First-principles data

Hg3TeSe2 in Cc | r2SCAN+rVV10 | calculated band gap with spin-orbit coupling 0.00 eV
Hf2NiZnN in P4/nmm | r²SCAN | energy of formation -0.94 eV/atom
Ti8CN4 in R-3m | r²SCAN | permittivity at 633 nm (ε1) 1.1 | permittivity at 633 nm (ε2) 20
Rh3PtSn2 in Pmc21 | r²SCAN | electrons per atom (filled shells, Sn 5p) 2.5 | band centre from the Fermi level (filled shells, Sn 5p) -4.35 eV
AgCdInS3 in Cm | r2SCAN+rVV10 | shear modulus 14 GPa | Young's modulus 38 GPa
Ba3IrO6 in C2/m | r²SCAN (remark: not the ground state) | largest spin moment on one atom 1.387 μB
RbPCl6 in C2/m | HSE06+BSE | binding energy of the lowest direct exciton 1.986 eV | energy of the lowest bright exciton 2.289 eV
Ni2Cu2Zn3Ge in P4/mmm | r2SCAN+rVV10 | energy above competing phases 43 meV/atom | states at Fermi level 0.34 per eV per atom
InP/Ga0.375In0.625P interface grown on Ga0.375In0.625P(110) | HSE06 + spin-orbit coupling | electron barrier from the first layer into the second 0.119 eV | hole barrier from the first layer into the second 0.188 eV | calculated first layer's gap 1.41 eV | calculated second layer's gap 1.72 eV
CaPtCu2 in R3m | HSE06 | lowest optical phonon at the zone centre (negative if imaginary) 72.92 cm⁻¹
BaAl2PbO6 in P2_1/c, under an applied pressure of 2.5 GPa | mBJ | calculated band gap 2.94 eV
(100) Y4Ga2O surface in I4/mmm, 11.2 Å thick layer | r2SCAN+D3(BJ) | density of states within about 0.2 eV of the Fermi level 0.596 states/eV per atom
TaMo8 in I4/mmm, under an applied pressure of 4.5 GPa | r²SCAN (remark: doubtful: the k-mesh, or the interpolation on it, may be too coarse) | density of states within about 0.2 eV of the Fermi level 0.514 states/eV per atom
Na2SiO3 in Cmc2_1 | r²SCAN | bulk modulus 69 GPa
AgGaTeSe in Cc | HSE06 + spin-orbit coupling | undoped conductivity over relaxation time (best conducting, 600 K) 2.4e-05 ×10¹⁸ per Ω m s | undoped conductivity over relaxation time (best conducting, 900 K) 0.0023 ×10¹⁸ per Ω m s | undoped conductivity over relaxation time (second, 600 K) 2.1e-05 ×10¹⁸ per Ω m s | undoped conductivity over relaxation time (second, 900 K) 0.0021 ×10¹⁸ per Ω m s | undoped conductivity over relaxation time (third, 600 K) 2e-05 ×10¹⁸ per Ω m s | undoped conductivity over relaxation time (third, 900 K) 0.0021 ×10¹⁸ per Ω m s
Cs3Nb2S11 in P2_1/c | r2SCAN+rVV10 | elastic constant (C44) 5.6 GPa | elastic constant (C55) 7.9 GPa | elastic constant (C66) 4.2 GPa | elastic constant (C15) 0.6 GPa | elastic constant (C25) -1.6 GPa | elastic constant (C35) -3.5 GPa